formula; symmetry; functional; remark; mixing energy relative to La3CuAl3Si2 and La3AuAl3Si2 in the P-62m structure [meV/atom]
La6CuAuAl6Si4; P-62m, hexagonal; HSE06; doubtful: it includes the strain energy of another functional's geometry; -1.361